Computed values

Calculations on ScAlN2 (P-4m2) with DFT-LDA yield a cell volume of 47.90 Å³ and a number of formula units Z of 1.